Calculated properties

compound & symmetry & theory & result \\
\hline
Cu$_2$SiS$_3$ & P2$_1$/c, no. 14 & r2SCAN meta-GGA & unit cell volume 440.9 Å³; number of atoms in the cell 24; volume per atom 18.37 Å³ \\
AsCl5 & Cmm2 & r2SCAN+D4 & unit-cell volume 363.2 Å³; number of formula units Z 2 \\
GdCu3O3 & R-3c & r2SCAN meta-GGA & unit cell volume (hexagonal axes) 559.4 Å³; number of atoms in the cell 42; volume per atom 13.32 Å³ \\
RbLiTeO4 & I-4 & r2SCAN meta-GGA & cell volume V (Z = 2) 258.8 Å³; volume per atom 18.48 Å³ \\
Al$_4$PAsSb$_2$ & R3m, no. 160 & HSE06 hybrid DFT & cell volume V (hexagonal axes) 608.7 Å³; number of formula units Z 3 \\
Cd4SeTe3 & C2/m & r2SCAN meta-GGA & unit cell volume 432.1 Å³; number of atoms in the cell 16 \\
LiMgCd$_2$InS$_5$ & Pm, no. 6 & r2SCAN+rVV10 & cell volume (20 atoms) 472.0 Å³ \\
lacunar spinel AlV$_4$S$_8$ & F-43m, no. 216 & PBE+U & cell volume V (Z = 4) 983.8 Å³ \\
AgSnBr3 & R3c & r2SCAN+rVV10 & volume of the conventional unit cell (hexagonal axes) 932.1 Å³; number of atoms in the cell 30 \\
cobalt iridium nickel silicide (Co$_3$Ir$_3$Ni$_2$Si$_4$) & I-42m, no. 121 & r2SCAN+rVV10 & volume of the unit cell (24 atoms) 313.0 Å³ \\
EuTiO3 & I4/mcm & DFT-LDA & volume of the unit cell 224.2 Å³; number of atoms in the cell 20; volume per atom 11.21 Å³ \\
Cs$_2$MoOCl$_5$ & I4mm, no. 107 & r2SCAN meta-GGA & cell volume V 545.5 Å³; number of atoms in the cell 18 \\
ZrVSiN & R3m, no. 160 & r2SCAN meta-GGA & cell volume (hexagonal axes, 12 atoms) 161.7 Å³ \\
perovskite NaVF$_3$ & - & r2SCAN+rVV10 & unit cell volume (20 atoms) 238.0 Å³; volume per atom 11.90 Å³ \\
Y$_2$Fe$_2$CSi$_2$ & C2/m, no. 12 & r2SCAN meta-GGA & unit cell volume (Z = 2) 214.2 Å³ \\
VGe2 & I4/mmm & PET-OMat-S (machine-learned potential) & cell volume (6 atoms) 89.52 Å³ \\
CaMgO2 & P4/mmm & PET-OMAD-S (machine-learned potential) & volume of the unit cell 46.85 Å³; number of atoms in the cell 4 \\
Y2Ni2Cu3 & C2/m & DFT (PBEsol) & volume of the conventional unit cell 219.7 Å³; number of formula units Z 2 \\
indium orthotantalate & C2/c, no. 15 & r2SCAN meta-GGA & unit cell volume (24 atoms) 281.3 Å³; volume per atom 11.72 Å³ \\
HoPd₃S₄ & Pm3̄n & r2SCAN meta-GGA & cell volume 295.0 Å³; number of formula units Z 2 \\
nickel tungsten oxide & P2/c, no. 13 & PET-OMat-S (machine-learned potential) & cell volume (12 atoms) 134.6 Å³ \\
gallium aluminum nitride (Ga$_3$Al$_2$N$_5$) & I-4m2, no. 119 & DFT (PBEsol) & conventional cell volume 220.3 Å³; number of formula units Z 2; volume per atom 11.01 Å³ \\
LiLaCdAs2 & P-3m1 & r2SCAN meta-GGA & cell volume 240.8 Å³; number of atoms in the cell 10 \\
YAuInAl4 & P4/mmm & r2SCAN+SOC & unit cell volume 138.5 Å³; number of atoms in the cell 7 \\